Formula; Space group; Case; Theory; Remark; Result
HfWO4; P-421m; -; DFT (r2SCAN); -; "mass per unit volume 9.941 g/cc; mean nearest-neighbour (NN) spacing 1.986 Å; a-axis length 4.897 Å; unit-cell parameter c 5.938 Å; average W-site bond length (6 nearest neighbors) 2.001 Å"
non-crystalline germanium-tellurium (44 at.% Ge and 56 at.% Te); -; -; r2SCAN+rVV10; a learned potential made the glass; "mass density ρ_m 5.463 g/cc; Young's modulus of elasticity 26.449 GPa; mean number of nearest neighbours 2.933; mean bond length ⟨d⟩ 2.708 Å; formation energy per atom (E_form) 0.059 eV atom⁻¹"
BaPb2BrF5; P4/nmm; -; DFT (r2SCAN); -; "ratio of bulk modulus to shear modulus 2.58; longitudinal wave speed c_L 3.01 km s⁻¹; transverse elastic wave velocity v_t 1.52 km s⁻¹; average sound velocity 1.71 km s⁻¹; Debye temperature θ_D 190 K; κ_min 0.47 W/(m·K)"
C10H12FeN6O2PdS4; P-1; -; r2SCAN with spin–orbit coupling; -; "magnetic anisotropy energy density 0.28 MJ/m³; E_MCA 0.76 meV per magnetic atom"
MgNpBr6; C2/m; 237Np Mössbauer spectrum; r2SCAN+rVV10; -; δ(Np) relative to NpAl2 -1 mm/s
YPd4Al3; R-3m; -; DFT (r2SCAN); -; bulk resistivity times mean free path along the axis where the product is largest 19.2 ×10⁻¹⁶ Ω m²
SrNiAl3; Pnma; -; DFT (r2SCAN); -; "n(Ni 3d) per atom summed over filled states 8.9; Ni 3d-band center vs. E_F (occupied states) -2.25 eV; n(Al 3p) per atom summed over filled states 2.4; Al 3p-band center vs. E_F (occupied states) -2.89 eV"
CaFeNiAs2; I-4m2; Ni 2p core-level photoemission, reference: NiAl, in space group 221; DFT (r2SCAN); -; "core-electron binding energy (CEBE) measured from the Fermi level 852.41 eV; core-level shift -0.39 eV; initial-state core-level shift -0.25 eV; final-state contribution to the core-level shift -0.15 eV"
Bi2ScAlO6; P2_1/c; -; DFT (r2SCAN); -; "Fröhlich electron-phonon coupling parameter for holes 2.86; E_bind of the hole polaron 170 meV; h⁺ polaron eff. mass 2.4 m_e; average LO phonon energy 57 meV"
Ni5SnSb; P4/mmm; -; PET-OMat-S (machine-learned potential); -; lowest zone-center optical phonon frequency (negative if imaginary) 100.2 cm^-1
La6Co2Zn; Immm; -; DFT (r2SCAN); -; "PDOS(E_F) of lanthanum 5d orbitals per eV per atom of La 0.79; PDOS(E_F) of lanthanum 4f orbitals per eV per atom of La 0.083; PDOS(E_F) of cobalt 3d orbitals per eV per atom of Co 0.45; PDOS(E_F) of zinc 3d orbitals per eV per atom of Zn 0.010"
Ca2NiTeO6; P2_1/c; -; r2SCAN+U and HSE06; -; "high-frequency dielectric constant 3.76; ε_ion 8.78; refractive index 1.94; birefringence 0.011; below-bandgap Fresnel reflectance 0.102; high-frequency polarizability α_∞ 13.3 Å³ per formula unit"